Within r2SCAN+U+rVV10, Hg2MnF6 (C2/c) is found to have a conventional cell volume of 487.8 Å³ and a number of atoms in the cell of 36. Within BLYP, CuCdBi (F-43m) is found to have a conventional cell volume (12 atoms) of 294.1 Å³. Within r2SCAN meta-GGA, Rb2PtTeSe (Imm2) is found to have a conventional cell volume of 324.6 Å³ and a number of atoms in the cell of 10. Ba3ScInN4 (P21/m) was studied in r2SCAN meta-GGA, where its conventional cell volume equals 818.6 Å³, its number of atoms in the cell equals 36 and its volume per atom equals 22.74 Å³. Al2Te3 (R-3m) was studied in r2SCAN+D4, where its conventional cell volume (hexagonal axes) equals 412.3 Å³ and its number of formula units Z equals 3. LiNi2Cu3 (R-3m) was studied in r2SCAN+rVV10, where its conventional cell volume (hexagonal axes, Z = 6) equals 391.3 Å³ and its volume per atom equals 10.87 Å³. Within r2SCAN+D3(BJ), yavapaiite-type SrGeP2O8 (C2/m) is found to have a conventional cell volume (24 atoms) of 288.7 Å³. Within HSE06+D3, Sn2PtSe5S (Cm) is found to have a conventional cell volume (18 atoms) of 441.6 Å³.